Calculated properties

Task: estimate the r²SCAN result for Sr3Ru2O9 in P-1, No. 2.
Answer: distance to the convex hull 19 meV atom⁻¹, atomisation energy per atom 5.11 eV/atom and ρ 5.19 g cm⁻³

Q: What does r2SCAN+rVV10 give for Rb2Bi2US6 in C2/m, No. 12?
A: The distance to the convex hull is 0.0 meV atom⁻¹, the atomisation energy per atom is 4.01 eV/atom, the ρ is 5.06 g cm⁻³ and the spin-orbit-corrected formation energy per atom is -1.106 eV/atom.

Task: estimate the r²SCAN result for Rb4SrU3O12 in Im-3m, No. 229.
Answer: distance to the convex hull 0.0 meV atom⁻¹, atomisation energy per atom 5.80 eV/atom, ρ 6.57 g cm⁻³ and spin-orbit-corrected formation energy per atom -3.071 eV/atom

Q: What does r²SCAN give for Ca(AsF3)(AsF6)2 in P2_12_12_1, No. 19?
A: The distance to the convex hull is 0.0 meV atom⁻¹, the atomisation energy per atom is 3.88 eV/atom and the ρ is 3.21 g cm⁻³.

Q: What does r²SCAN give for Mg4P6ON12 in I-43m, No. 217?
A: The distance to the convex hull is 0.0 meV atom⁻¹, the atomisation energy per atom is 4.88 eV/atom and the ρ is 2.93 g cm⁻³.

Task: estimate the r²SCAN result for Cd2Sb2O7 in Fd-3m, No. 227.
Answer: distance to the convex hull 0.0 meV atom⁻¹, atomisation energy per atom 4.01 eV/atom, ρ 7.06 g cm⁻³ and spin-orbit-corrected formation energy per atom -1.538 eV/atom

Q: What does r²SCAN give for lisiguangite (BiCuPtS3)?
A: The distance to the convex hull is 0.0 meV atom⁻¹, the atomisation energy per atom is 3.92 eV/atom, the ρ is 7.72 g cm⁻³ and the spin-orbit-corrected formation energy per atom is -0.419 eV/atom.

Task: estimate the r2SCAN+rVV10 result for C12H14Br2SiZr in C2/c, No. 15.
Answer: distance to the convex hull 107 meV atom⁻¹, atomisation energy per atom 4.87 eV/atom and ρ 2.11 g cm⁻³

Q: What does r²SCAN give for Na2IrAgH6 in P-3m1, No. 164?
A: The distance to the convex hull is 47 meV atom⁻¹, the atomisation energy per atom is 2.92 eV/atom, the ρ is 4.67 g cm⁻³ and the spin-orbit-corrected formation energy per atom is -0.299 eV/atom.

Task: estimate the r²SCAN result for K2TiSi6O15 in P2_1, No. 4.
Answer: distance to the convex hull 0.0 meV atom⁻¹, atomisation energy per atom 6.20 eV/atom and ρ 2.72 g cm⁻³
As measured, K2TiSi6O15 (davanite, P-1) has a density of 2.76 g/cm³.

Task: estimate the r2SCAN+U result for K2UO2(C2O4)(SO4)·3H2O in P-1, No. 2.
Answer: distance to the convex hull 33 meV atom⁻¹ and ρ 3.03 g cm⁻³

Q: What does r²SCAN give for AgIrS2 in R-3m, No. 166?
A: The distance to the convex hull is 0.0 meV atom⁻¹, the atomisation energy per atom is 4.37 eV/atom, the ρ is 7.71 g cm⁻³ and the spin-orbit-corrected formation energy per atom is -0.396 eV/atom.

Q: What does r2SCAN+U give for Li8PuO6 in R-3, No. 148?
A: The distance to the convex hull is 18 meV atom⁻¹ and the ρ is 4.57 g cm⁻³.
Experimentally, Li8PuO6 (R-3) has a density of 4.42 g/cm³ (hexagonal).

Q: What does r2SCAN+U give for Cu2NiF6 in C2/c, No. 15?
A: The distance to the convex hull is 88 meV atom⁻¹ and the ρ is 4.85 g cm⁻³.

Q: What does r²SCAN give for Mg2GaSbO6 in R3, No. 146?
A: The distance to the convex hull is 28 meV atom⁻¹, the atomisation energy per atom is 4.87 eV/atom, the ρ is 5.38 g cm⁻³ and the spin-orbit-corrected formation energy per atom is -2.285 eV/atom.

Task: estimate the r²SCAN result for Na3TmBi2S6 in C2/m, No. 12 (remark: 4f levels left out).
Answer: distance to the convex hull 2 meV atom⁻¹, ρ 5.05 g cm⁻³ and spin-orbit-corrected formation energy per atom -1.251 eV/atom

Q: What does r2SCAN+rVV10 give for C15H12N6OPbS2 in P-1, No. 2?
A: The distance to the convex hull is 252 meV atom⁻¹, the atomisation energy per atom is 5.01 eV/atom, the ρ is 2.20 g cm⁻³ and the spin-orbit-corrected formation energy per atom is -0.017 eV/atom.

Q: What does r2SCAN+rVV10 give for C5H10N2O6 in P2_1, No. 4?
A: The distance to the convex hull is 115 meV atom⁻¹, the atomisation energy per atom is 4.58 eV/atom and the ρ is 1.64 g cm⁻³.

Q: What does r2SCAN+U give for MgCrO(PO4) in C2/c, No. 15?
A: The distance to the convex hull is 104 meV atom⁻¹ and the ρ is 3.48 g cm⁻³.

Q: What does r²SCAN give for Li4P2O8·4H2O in P2_1/c, No. 14?
A: The distance to the convex hull is 62 meV atom⁻¹, the atomisation energy per atom is 4.23 eV/atom and the ρ is 1.98 g cm⁻³.

Task: estimate the r2SCAN+U result for Y2NpPuO8 in P-1, No. 2.
Answer: distance to the convex hull 16 meV atom⁻¹ and ρ 8.58 g cm⁻³

Q: What does r²SCAN give for Rb2Ti(BO3)2 in R-3m, No. 166?
A: The distance to the convex hull is 24 meV atom⁻¹, the atomisation energy per atom is 5.92 eV/atom and the ρ is 3.94 g cm⁻³.

Task: estimate the r²SCAN result for CaBi4Si3O13 in P6_3, No. 173.
Answer: distance to the convex hull 9 meV atom⁻¹, atomisation energy per atom 5.25 eV/atom, ρ 6.82 g cm⁻³ and spin-orbit-corrected formation energy per atom -2.195 eV/atom

Task: estimate the r²SCAN result for Sn2OF5 in C2/m, No. 12.
Answer: distance to the convex hull 0.0 meV atom⁻¹, atomisation energy per atom 4.21 eV/atom, ρ 5.05 g cm⁻³ and spin-orbit-corrected formation energy per atom -2.481 eV/atom